Calculated properties

According to r2SCAN meta-GGA, Sr2Pd4Bi3 (Cmce) has a spectral width of the indefinite-permittivity range of 0.00 eV and an avg. Im ε_inter for λ from 800 to 2500 nm of 34.
According to r2SCAN meta-GGA, Ca2 Ir2 Pt1 (Immm, no. 71) has a first-neighbor distance r(Ir–Ir) of 2.42 Å, a minimum iridium–platinum bond distance d_min of 2.66 Å and a minimum calcium–iridium bond distance d_min of 3.01 Å.
According to r2SCAN meta-GGA, Al1 Ni1 P1 Pd4 (P4/mmm, no. 123) has an unscreened plasma energy of the conduction electrons of 2.98 eV, a minimum Drude plasma frequency over polarization directions of 2.81 eV, a lowest plasmon energy of 18.26 eV, a −ε′/ε″ (633 nm) of 0.45, a solar energy absorption of an opaque layer of 35 % and a visible light transmittance of a 10 nm film of 21 %.
According to r2SCAN meta-GGA, As2 Mg1 O8 Sr2 (P21/c, no. 14) has a ΔEf of -2.4 eV/atom.
According to HSE06 hybrid DFT, a random alloy of La1.5Dy0.5O3 (Ia-3) (remark: 4f levels left out) has a calculated minimum direct energy gap of 5.14 eV and a calculated band gap bowing parameter of 0.64 eV.
According to r2SCAN+rVV10 with HSE06 band edges, HfSeS on BiOBr (remark: this method failed a lab check: barrier for holes) has a VBO (BiOBr relative to HfSeS) of -1.77 eV.
At the r2SCAN meta-GGA level, CaAu2F8 (P4/mcc) shows a centre of the most intense infrared absorption band of 578 cm-1, an intensity of the strongest IR band of 662 km/mol, a sum of infrared (IR) band intensities of 2197 km/mol and a highest polar LO phonon frequency of 642 cm-1.
At the OFR2 level, Co1 In2 (Fm-3m, no. 225) (with the lattice vectors of PdIn2) shows a magnetization M of 0.0 μB per atom.
At the r2SCAN meta-GGA level, Co2 Ga2 Ni1 (Cmcm, no. 63) shows a stiffness matrix element C11 of 226 GPa, a stiffness matrix element C12 of 154 GPa, a stiffness matrix element C13 of 161 GPa, a stiffness matrix element C22 of 295 GPa, a stiffness matrix element C23 of 71.4 GPa and a stiffness matrix element C33 of 306 GPa.
At the r2SCAN meta-GGA level, Ca2 Ga2 O5 (Ima2, no. 46) shows a splitting of the top two valence bands of 0.38 eV.
According to RPA@PBEsol, Cr2P (dichromium phosphide) (Fm-3m, no. 225) (remark: doubtful: it includes the strain energy of another functional's geometry) has a ΔEf of -0.1 eV/atom.
According to r2SCAN meta-GGA, Ho1 Li1 Se2 (R-3m, no. 166) has an electron mass m* in the basal (ab) plane of 0.40 mₑ and an electron effective mass along c of 0.54 mₑ.
According to r2SCAN meta-GGA, Ba1 N2 Zr1 (R-3m, no. 166) has a density ρ of 6.687 g/cc, a mean nearest-neighbour distance of 2.419 Å, a unit-cell parameter a of 3.416 Å, a c-axis lattice parameter of 18.91 Å and a shortest interatomic distance involving Zr of 2.292 Å.
At the r2SCAN + spin-orbit coupling level, Cu3AuS2 (P1) (remark: The undoped crystal's own electrons and holes change the coefficient by 10 μV/K or more up to 10¹⁸ per cm³ at 600 K and up to 10¹⁹ at 900 K, and the second set's often at heavier doping and lower temperature too. Those values, of which some even have their sign reversed, hang on the gap, and on giving electrons and holes the same relaxation time. r2SCAN usually makes a gap too narrow. HSE06 gives these bands a gap of 1.12 eV) shows a thermoelectric power of the undoped crystal at room temperature of -128 μV/K, a thermoelectric power of the undoped crystal at 600 K of -122 μV/K and a thermoelectric power of the undoped crystal at 900 K of -133 μV/K.
At the r2SCAN+U level, Ni3IrO5 (Pm) shows a maximum atomic magnetic moment μ_max of 1.65 Bohr magnetons, a μ_0M_s of 0.02 T, an absolute value of the spin polarization at EF of 11 % and a min(E_non-FM) − EFM of -99 meV per magnetic atom.
At the r2SCAN meta-GGA level, C3 Mo1 V1 W1 (P-6, no. 174) shows a lowest ω_opt(Γ) (< 0 if imaginary) of 199.6 cm-1.